{"compound": "TaRu3", "space_group": "I4/mmm", "method": "DFT (PBEsol)", "unit cell volume [Å³]": 114.9, "number of atoms in the cell": 8, "volume per atom [Å³]": 14.36}
{"compound": "Ni2Pt2Al", "space_group": "C2/m", "method": "DFT (r2SCAN)", "unit cell volume [Å³]": 130.0, "number of atoms in the cell": 10}
{"compound": "Rb2TaSBr5", "space_group": "I4mm", "method": "DFT (r2SCAN)", "unit cell volume [Å³]": 589.3, "number of formula units Z": 2, "volume per atom [Å³]": 32.74}
{"compound": "Gd3ZrO", "space_group": "P-4m2", "method": "MACE-MPA-0 (machine-learned potential)", "unit cell volume (5 atoms) [Å³]": 116.5}
{"compound": "CsIn3Pb", "space_group": "Cmcm", "method": "DFT (r2SCAN)", "unit cell volume [Å³]": 683.6, "number of atoms in the cell": 20, "volume per atom [Å³]": 34.18}
{"compound": "SmPtH5", "space_group": "Pmc21", "method": "DFT (r2SCAN)", "unit cell volume [Å³]": 133.8, "number of atoms in the cell": 14}
{"compound": "Pt5Al", "space_group": "P-62m", "method": "MEAM (force field)", "unit cell volume [Å³]": 88.24, "number of atoms in the cell": 6}
{"compound": "BeFeAlO4", "space_group": "Imma", "method": "r2SCAN+U", "unit cell volume (28 atoms) [Å³]": 245.8}
{"compound": "KNa2TaS4", "space_group": "P-421c", "method": "r2SCAN+rVV10", "unit cell volume (16 atoms) [Å³]": 387.0}
{"compound": "UAu2", "space_group": "Cmmm", "method": "hybrid DFT (HSE06)", "unit cell volume [Å³]": 125.7, "number of formula units Z": 2}
{"compound": "KHgCl3", "space_group": "Pm-3m", "method": "HSEsol", "unit cell volume [Å³]": 141.5, "number of atoms in the cell": 5}
{"compound": "scandium aluminate", "space_group": "R3m", "method": "DFT (PBEsol)", "unit cell volume (hexagonal axes) [Å³]": 155.5, "number of formula units Z": 3}
{"compound": "VPd", "space_group": "P4/nmm", "method": "DFT (r2SCAN)", "unit cell volume (Z = 2) [Å³]": 56.56}
{"compound": "Mg3BN3", "space_group": "P4/mmm", "method": "PET-MAD-S 1.6 (machine-learned potential)", "unit cell volume (Z = 1) [Å³]": 74.89}
{"compound": "V2Mo3O12", "space_group": "C2/c", "method": "r2SCAN+U", "unit cell volume (68 atoms) [Å³]": 1177}
{"compound": "HfTa2C3", "space_group": "Cmcm", "method": "DFT (PBEsol)", "unit cell volume (Z = 4) [Å³]": 271.7}
{"compound": "MnP-type platinum silicide", "method": "OFR2", "unit cell volume (Z = 4) [Å³]": 119.8, "volume per atom [Å³]": 14.98}
{"compound": "Ba3In2O6", "space_group": "I4/mmm", "method": "MACE-MPA-0 (machine-learned potential)", "unit cell volume [Å³]": 398.3, "number of formula units Z": 2, "volume per atom [Å³]": 18.11}
{"compound": "PbSnS2", "space_group": "Cm", "method": "rev-vdW-DF2", "unit cell volume [Å³]": 612.6, "number of formula units Z": 6}
{"compound": "HgPbS2", "space_group": "P-4m2", "method": "DFT (PBEsol)", "unit cell volume (Z = 1) [Å³]": 119.1}
{"compound": "CaCNSb", "space_group": "R3m", "method": "DFT (PBEsol)", "unit cell volume (hexagonal axes) [Å³]": 271.9, "number of formula units Z": 3, "volume per atom [Å³]": 22.66}
{"compound": "Mg2STe", "space_group": "R3m", "method": "r2SCAN+SOC", "unit cell volume (hexagonal axes) [Å³]": 669.0, "number of atoms in the cell": 24}
{"compound": "PtLi8", "space_group": "I4/mmm", "method": "PET-OMAD-S (machine-learned potential)", "unit cell volume (18 atoms) [Å³]": 300.3}
{"compound": "HgZn4S3Se2", "space_group": "Imm2", "method": "vdW-DF-cx", "unit cell volume [Å³]": 448.0, "number of atoms in the cell": 20}
{"compound": "IrGa2Al6", "space_group": "P-62m", "method": "hybrid DFT (HSE06)", "unit cell volume [Å³]": 149.1, "number of atoms in the cell": 9}
{"compound": "Fe3Co2", "space_group": "Fmmm", "method": "EAM (force field)", "unit cell volume (20 atoms) [Å³]": 229.0, "volume per atom [Å³]": 11.45}
{"compound": "KBiSeTe", "space_group": "R3m", "method": "hybrid DFT (HSE06)", "unit cell volume (hexagonal axes) [Å³]": 404.5, "number of atoms in the cell": 12, "volume per atom [Å³]": 33.71}
{"compound": "SrV2TeO8", "space_group": "C2/m", "method": "DFT (r2SCAN)", "unit cell volume (24 atoms) [Å³]": 375.4}
{"compound": "rhombohedral barium cerate", "space_group": "R-3c", "method": "DFT (r2SCAN)", "unit cell volume (hexagonal axes) [Å³]": 515.1, "number of formula units Z": 6, "volume per atom [Å³]": 17.17}
{"compound": "SnGe4S3Te2", "space_group": "R3m", "method": "PET-OMAD-S (machine-learned potential)", "unit cell volume (hexagonal axes) [Å³]": 687.0, "number of formula units Z": 3}
{"compound": "LiLaSe2", "space_group": "P21/c", "method": "DFT (r2SCAN)", "unit cell volume [Å³]": 392.3, "number of atoms in the cell": 16}
{"compound": "Li2MgZnSb2", "space_group": "P-4m2", "method": "DFT (LDA)", "unit cell volume [Å³]": 128.9, "number of formula units Z": 1}